DFT results

Q: What does GGA-PBEsol give for CoMn<sub>3</sub>Ni<sub>4</sub> [P4/mmm] (+0.8% [110] uniaxial strain) (remark: not the ground state)?
A: The lowest optical phonon frequency at Γ (imaginary shown as negative) is 93.78 1/cm.

Task: estimate the GGA-PBEsol result for CaRhF<sub>6</sub> [R-3].
Answer: lowest optical phonon frequency at Γ (imaginary shown as negative) 82.02 1/cm

Task: estimate the PET-OMat-S (machine-learned potential) result for Pd<sub>3</sub>AuZn [C2/c].
Answer: lowest optical phonon frequency at Γ (imaginary shown as negative) 37.71 1/cm

Task: estimate the r²SCAN result for cinnabar-type mercury telluride (shear strain of +2.4% between the [11-20] and [0001] directions).
Answer: lowest optical phonon frequency at Γ (imaginary shown as negative) 20.64 1/cm

Task: estimate the PET-OMat-S+D3(BJ) (machine-learned potential) result for In<sub>3</sub>PAs<sub>2</sub> [Pmm2].
Answer: lowest optical phonon frequency at Γ (imaginary shown as negative) 39.30 1/cm, directionally averaged lattice thermal conductivity κ<sub>L</sub> at 300 K 19.67 W/(m·K) and isotopically pure lattice thermal conductivity κ<sub>pure</sub> at 300 K, averaged over x, y and z 19.71 W/(m·K)

Task: estimate the r²SCAN result for IrPt<sub>3</sub>Rh<sub>4</sub> [R-3m].
Answer: lowest optical phonon frequency at Γ (imaginary shown as negative) 101.9 1/cm

Q: What does GGA-PBEsol give for N<sub>2</sub>H<sub>8</sub>AtCl [F-43m] (P = 3 GPa)?
A: The lowest optical phonon frequency at Γ (imaginary shown as negative) is 94.93 1/cm, the mean electronic dielectric constant ε<sub>∞</sub> is 3.641, the mean long-wavelength refractive index is 1.908 and the extraordinary minus ordinary refractive index is 0.000.

Q: What does GGA-PBEsol give for Mo3Cu2Al3 [P3m1]?
A: The lowest optical phonon frequency at Γ (imaginary shown as negative) is 101.4 1/cm, the phonon-limited basal-plane resistivity at 300 K is 66.31 μΩ-cm, the c-axis ρ<sub>e</sub>-ph at 300 K is 174.2 μΩ-cm, the electron-phonon coupling strength λ is 0.525 and the mean free path of electrons at 300 K is 2.868 nm.

Q: What does r²SCAN give for RuIn<sub>3</sub> [P4<sub>2</sub>/mnm] (+2% biaxial (110) strain at constant perpendicular cell length)?
A: The lowest optical phonon frequency at Γ (imaginary shown as negative) is 46.09 1/cm.

Q: What does PET-OMat-S+D3(BJ) (machine-learned potential) give for Ga<sub>2</sub>Te<sub>2</sub>BrI [Cm]?
A: The lowest optical phonon frequency at Γ (imaginary shown as negative) is 28.33 1/cm.

Q: What does PET-OMat-S (machine-learned potential) give for CsAcSeTe [R3m]?
A: The lowest optical phonon frequency at Γ (imaginary shown as negative) is 44.19 1/cm.

Q: What does PET-OMAD-S (machine-learned potential) give for gallium arsenide (shear strain of +6.75% between the [001] and [110] directions)?
A: The lowest optical phonon frequency at Γ (imaginary shown as negative) is 246.3 1/cm.

Q: What does r²SCAN give for Pd<sub>4</sub>AuSn [C2/m] (+0.75% [001] uniaxial strain)?
A: The lowest optical phonon frequency at Γ (imaginary shown as negative) is 93.65 1/cm.

Q: What does EAM (force field) give for δ-Pd<sub>2</sub>Al<sub>3</sub>?
A: The lowest optical phonon frequency at Γ (imaginary shown as negative) is 72.94 1/cm.

Q: What does HSE give for BaSr<sub>3</sub>SnGe<sub>3</sub> [Pmm2]?
A: The lowest optical phonon frequency at Γ (imaginary shown as negative) is 42.42 1/cm.

Task: estimate the r²SCAN result for In<sub>2</sub>GaAlSe<sub>4</sub> [C2] (+1.5% equibiaxial strain in (001)).
Answer: lowest optical phonon frequency at Γ (imaginary shown as negative) 23.33 1/cm, mean electronic dielectric constant ε<sub>∞</sub> 8.250 and mean long-wavelength refractive index 2.872

Task: estimate the GGA-PBEsol result for HfPbSi<sub>2</sub>O<sub>8</sub> [I-4m2].
Answer: lowest optical phonon frequency at Γ (imaginary shown as negative) 121.8 1/cm, mean electronic dielectric constant ε<sub>∞</sub> 4.702, directionally averaged lattice thermal conductivity κ<sub>L</sub> at 300 K 11.52 W/(m·K), κ<sub>L</sub> perpendicular to c at 300 K 11.08 W/(m·K), c-axis lattice thermal conductivity at 300 K 12.40 W/(m·K) and isotopically pure lattice thermal conductivity κ<sub>pure</sub> at 300 K, averaged over x, y and z 11.56 W/(m·K)

Task: estimate the r²SCAN result for tetragonal zircon bismuth vanadate (+3% [001] uniaxial strain).
Answer: lowest optical phonon frequency at Γ (imaginary shown as negative) 45.99 1/cm

Q: What does GGA-PBEsol give for Ba<sub>9</sub>Te<sub>2</sub>Se [C2/m]?
A: The lowest optical phonon frequency at Γ (imaginary shown as negative) is 19.02 1/cm.

Q: What does HSE06+D3 give for PoSe<sub>2</sub> [C2/m] (remark: doubtful: the cell's symmetry or starting geometry may have kept it from a lower structure)?
A: The lowest optical phonon frequency at Γ (imaginary shown as negative) is -26.10 1/cm.

Task: estimate the rVV10 result for monoclinic silicon arsenide [C2/m] (P = 1.5 GPa).
Answer: lowest optical phonon frequency at Γ (imaginary shown as negative) 67.74 1/cm

Q: What does r²SCAN give for Au4Ga3 [I4/mmm] (on the lattice of Au4Al3)?
A: The lowest optical phonon frequency at Γ (imaginary shown as negative) is 28.39 1/cm.

Q: What does GGA-PBEsol give for CoAuBi3 [P21/m] (+2% biaxial strain in the (001) plane, other dimensions held)?
A: The lowest optical phonon frequency at Γ (imaginary shown as negative) is 29.71 1/cm.

Q: What does GGA-PBEsol give for Pb<sub>2</sub>HgSnSe<sub>4</sub> [R-3m]?
A: The lowest optical phonon frequency at Γ (imaginary shown as negative) is 40.17 1/cm.